Sc6Ga2N (space group Fm-3m) by PBEsol => conventional cell volume (Z = 4) 655.9 Å³
NbO2 (space group I41/amd) by PET-OMat-S (machine-learned potential) => cell volume 148.4 Å³, number of formula units Z 4
α-CF4 (space group C2/c) by HSE06+D3 (remark: doubtful: two programs disagree under rVV10) => volume of the conventional unit cell 267.8 Å³, number of atoms in the cell 20, volume per atom 13.39 Å³
SrRu2GaAs (space group I4mm) by r²SCAN => cell volume 193.5 Å³, number of formula units Z 2
ordered Hg0.5Cd0.5Se0.75Te0.25 (space group P-4m2) by HSE06 => volume of the conventional unit cell (8 atoms) 245.4 Å³
TaI2Cl2 (space group Immm) by r2SCAN+rVV10 => cell volume V (20 atoms) 602.6 Å³
Mn5Co6Ga (space group Cmmm) by r²SCAN => unit cell volume 274.3 Å³, number of formula units Z 2, volume per atom 11.43 Å³
TiVNi4Be2 (space group P4/mmm) by r²SCAN => unit cell volume 84.40 Å³, number of formula units Z 1
cubic perovskite AlBiO3 (space group Pm-3m) by PBEsol => unit cell volume 52.88 Å³, number of formula units Z 1
cubic hafnium dioxide by LAK => cell volume (Z = 4) 130.4 Å³
LiV4O8 (space group I-4m2) by r²SCAN => unit cell volume (Z = 2) 280.0 Å³
ZrCuSiP (space group P4/nmm) by r²SCAN => unit-cell volume 121.7 Å³, number of formula units Z 2
Y3AlTe6 (space group R-3) by r²SCAN => unit cell volume (hexagonal axes, Z = 3) 984.0 Å³
CsMgP (space group P4/nmm) by vdW-DF-cx => unit cell volume 168.8 Å³, number of atoms in the cell 6
Ag2GeTe3 (space group Cmc21) by HSE06 => unit-cell volume 758.1 Å³, number of atoms in the cell 24
Al3BC (space group P63/mmc) by r²SCAN => unit cell volume (Z = 2) 120.4 Å³
C9H10N4O3 (space group P-1) by r2SCAN+rVV10 => conventional cell volume 469.0 Å³, number of formula units Z 2
HfF2 (space group I4/mmm) by r²SCAN => volume of the unit cell (6 atoms) 72.72 Å³
CrRhAu (space group P4/nmm) by PBEsol (remark: not the ground state; doubtful) => unit cell volume (6 atoms) 83.93 Å³
ordered Ga0.75Al0.25P0.5As0.5 (space group Pm) by PET-OMat-S (machine-learned potential) => volume of the conventional unit cell 177.8 Å³, number of atoms in the cell 8
titanite-type CaGe2O5 (space group C2/c) by SevenNet-0 (machine-learned potential) => unit-cell volume 379.4 Å³, number of atoms in the cell 32
RuAt2 (space group Fd-3m) by r²SCAN => unit cell volume 1568 Å³, number of formula units Z 16, volume per atom 32.67 Å³
In2SeS (space group R3m) by PET-OMat-S+D3(BJ) (machine-learned potential) => unit-cell volume (hexagonal axes) 333.2 Å³, number of formula units Z 3
Hf2NiCu (space group Amm2) by PBE => cell volume (Z = 2) 134.5 Å³